rutile CrO2 (space group P42/mnm) by revPBE+D3 → volume of the unit cell 57.12 Å³, number of formula units Z 2